Simulation summary

With r2SCAN+rVV10 with HSE06 band edges, we obtain for Pca21 ZrO2(110) on Cmc21 BaZnF4(010) a valence band offset E_v(ZrO2) − E_v(BaZnF4) of 2.54 eV and a conduction band offset E_c(ZrO2) − E_c(BaZnF4) of 0.87 eV.
Calculations on R-3c TeO3(10-11) on P42/mnm MgTa2O6(100) with r2SCAN+rVV10 with HSE06 band edges yield a valence band offset E_v(TeO3) − E_v(MgTa2O6) of -0.30 eV and a conduction band offset E_c(TeO3) − E_c(MgTa2O6) of -1.59 eV.
Calculations on P41212 TeO2(110) on C2/c Ta2O5(111) with r2SCAN+rVV10 with HSE06 band edges yield a valence band offset E_v(TeO2) − E_v(Ta2O5) of 0.48 eV and a conduction band offset E_c(TeO2) − E_c(Ta2O5) of -0.08 eV.
With r2SCAN+rVV10 with HSE06 band edges, we obtain for the La2O3(0001) (P-3m1)/SiC2N4(100) (Pn-3m) heterojunction a valence band offset E_v(La2O3) − E_v(SiC2N4) of 0.58 eV and a conduction band offset E_c(La2O3) − E_c(SiC2N4) of 0.29 eV.
With r2SCAN+rVV10 with HSE06 band edges, we obtain for the NaHoS2(10-14) (R-3m)/BaO2(001) (I4/mmm) heterojunction (remark: 4f levels left out) a valence band offset E_v(NaHoS2) − E_v(BaO2) of 1.27 eV and a conduction band offset E_c(NaHoS2) − E_c(BaO2) of 0.52 eV.
With r2SCAN+rVV10 with HSE06 band edges, we obtain for the HfO2(210) (Pca21)/Ca2GeO4(010) (Pnma) heterojunction a valence band offset E_v(HfO2) − E_v(Ca2GeO4) of -0.19 eV and a conduction band offset E_c(HfO2) − E_c(Ca2GeO4) of 0.39 eV.
With r2SCAN+rVV10 with HSE06 band edges, we obtain for the BAs(110) (F-43m)/OsSi(110) (P213) heterojunction a valence band offset E_v(BAs) − E_v(OsSi) of -0.71 eV and a conduction band offset E_c(BAs) − E_c(OsSi) of 0.25 eV.
With HSE06, we obtain for the Ga2AsP(112) (P-4m2) [zincblende (110)]/ZnGeP2(110) (I-42d) heterojunction, coincidence cell 3 (remark: not checked against measurements) a valence band offset E_v(Ga2AsP) − E_v(ZnGeP2) of 0.23 eV and a conduction band offset E_c(Ga2AsP) − E_c(ZnGeP2) of 0.13 eV.
Calculations on the SrS(100) (Fm-3m)/Ta3I7(001) (Cmce) heterojunction with r2SCAN+rVV10 with HSE06 band edges yield a valence band offset E_v(SrS) − E_v(Ta3I7) of 0.45 eV and a conduction band offset E_c(SrS) − E_c(Ta3I7) of 2.62 eV.
With r2SCAN+rVV10 with HSE06 band edges, we obtain for the HoNiSb(110) (F-43m)/MoTe2(0001) (P63/mmc) heterojunction (remark: 4f levels left out) a valence band offset E_v(HoNiSb) − E_v(MoTe2) of 0.751 eV and a conduction band offset E_c(HoNiSb) − E_c(MoTe2) of -0.0437 eV.
With r2SCAN+rVV10 with HSE06 band edges, we obtain for the CaIn2P2(0001) (P63/mmc)/CeO2(111) (Fm-3m) heterojunction a valence band offset E_v(CaIn2P2) − E_v(CeO2) of 2.10 eV and a conduction band offset E_c(CaIn2P2) − E_c(CeO2) of -0.24 eV.
With r2SCAN+rVV10 with HSE06 band edges, we obtain for the BaHfN2(001) (P4/nmm)/Sr2Nb2O7(010) (Cmc21) heterojunction a valence band offset E_v(BaHfN2) − E_v(Sr2Nb2O7) of 3.45 eV and a conduction band offset E_c(BaHfN2) − E_c(Sr2Nb2O7) of 1.54 eV.
Calculations on the RbHoS2(10-14) (R-3m)/InGaZnO4(11-20) (R3m) heterojunction with r2SCAN+rVV10 with HSE06 band edges (remark: 4f levels left out) yield a valence band offset E_v(RbHoS2) − E_v(InGaZnO4) of 1.08 eV and a conduction band offset E_c(RbHoS2) − E_c(InGaZnO4) of 1.25 eV.
Calculations on the MoS2(0001) (R3m)/MgB9N(0001) (R-3m) heterojunction with r2SCAN+rVV10 with HSE06 band edges yield a valence band offset E_v(MoS2) − E_v(MgB9N) of -0.0308 eV and a conduction band offset E_c(MoS2) − E_c(MgB9N) of -0.974 eV.
With r2SCAN+rVV10 with HSE06 band edges, we obtain for the ZnS(100) (F-43m)/Sm2O2S(01-11) (P-3m1) heterojunction (remark: 4f levels left out) a valence band offset E_v(ZnS) − E_v(Sm2O2S) of 0.374 eV and a conduction band offset E_c(ZnS) − E_c(Sm2O2S) of -0.155 eV.
With r2SCAN+rVV10 with HSE06 band edges, we obtain for P63mc ZnO(11-20) on R-3c Ga2O3(01-12) a valence band offset E_v(ZnO) − E_v(Ga2O3) of 0.545 eV and a conduction band offset E_c(ZnO) − E_c(Ga2O3) of -1.57 eV.